{"formula": "NaAl(PO4)F", "sg": "C2/c", "xc": "r2SCAN", "energy above the convex hull [meV/atom]": 0.0, "cohesion energy [eV atom⁻¹]": 5.48, "ρ_calc [g cm⁻³]": 3.32, "experiment": "density 3.29 g/cm³ (lacroixite, monoclinic)"}
{"formula": "C₈H₂₄N₄O₂₀P₄", "sg": "P-1, #2", "xc": "r2SCAN+rVV10", "energy above the convex hull [meV/atom]": 91, "cohesion energy [eV atom⁻¹]": 4.55, "ρ_calc [g cm⁻³]": 1.90}